CdMn3Cl8 [R-3m] / r2SCAN+U+rVV10 / conventional cell volume (hexagonal axes) 840.2 Å³ / number of atoms in the cell 36
ZrScTi2Ni8Zn4 [I4/mmm, no. 139] / PET-OMat-S (machine-learned potential) / volume of the conventional unit cell (Z = 2) 425.7 Å³ / volume per atom 13.30 Å³
strontium disilicide (SrSi2) [P6/mmm, no. 191] / DFT (PBEsol) / cell volume 66.06 Å³ / number of atoms in the cell 3
Fe4Rh2Pd3 [P-3m1, no. 164] / r2SCAN meta-GGA / conventional cell volume (9 atoms) 124.6 Å³
Y2MoMnSi2C [Cm] / r2SCAN meta-GGA / unit cell volume 237.3 Å³ / number of atoms in the cell 14
Al2TeSe2 [Cc, no. 9] / rev-vdW-DF2 / unit cell volume (20 atoms) 540.6 Å³
GeTaWS7 [P1, no. 1] / r2SCAN+rVV10 / volume of the unit cell (20 atoms) 448.6 Å³
TiNbTc [I4mm, no. 107] / r2SCAN meta-GGA / cell volume (Z = 2) 96.24 Å³ / volume per atom 16.04 Å³
La8Rh2Ir3 [C2/m, no. 12] / r2SCAN meta-GGA / conventional cell volume (26 atoms) 804.7 Å³
Ba2MgMoN4 [I-4, no. 82] / r2SCAN meta-GGA / volume of the conventional unit cell (16 atoms) 278.6 Å³
GdCo6Ge6 [Cmcm] / PBE+U / unit cell volume 712.4 Å³ / number of atoms in the cell 52
BeTl2PbTe4 [Fmm2, no. 42] / DFT (PBEsol) / volume of the conventional unit cell (Z = 12) 2821 Å³ / volume per atom 29.39 Å³